Crystal  Space group  Case  Theory  Remark  Result
ordered SiTe1.5S0.5  Cm  hole-type charge carriers  HSE06 + SOC  -  thermoelectric power at room temperature and a carrier density of 1e+18 cm⁻³ 614 uV/K; thermoelectric power at room temperature and a carrier density of 1e+19 cm⁻³ 418 uV/K; thermoelectric power at room temperature and a carrier density of 1e+20 cm⁻³ 231 uV/K; thermoelectric power at room temperature and a carrier density of 1e+21 cm⁻³ 77 uV/K
Zn2GaTaN4  Pmn21  -  r2SCAN  signs depend on the cell's orientation  d33 (SHG) -15.1 pm/V; d32 (SHG) 8.90 pm/V; d31 (SHG) 8.01 pm/V
TlZnPO4  P21  (100) surface, ending in Tl over O, from the bulk band edges  r2SCAN  -  surface ionization potential 6.53 eV
Fr4Ag3F10  I4/mmm  -  r2SCAN  -  average Bader volume of Fr 36.1 Å3; average Bader volume of Ag 14.6 Å3; average Bader volume of F 14.2 Å3
Nb3Co4Ge4  Immm  -  PBEsol  -  density of states within about 0.4 eV of the Fermi energy 0.696 states/eV per atom
TiNi2ZnAl4  I4/mmm  -  r2SCAN  -  L* value 75; redness (a*) 0.00; b* coordinate in CIELAB colour space 1; chroma C* 1
Ba4SrMn2O9  P321  -  HSE06  -  calculated minimum direct band gap 4.00 eV
calcium indate (CaIn2O4)  Fd-3m  substitutional nitrogen impurity at the oxygen site, in the growth that favours it most  r2SCAN with HSE06 band edges  -  E_form (EF at midgap) 3.13 eV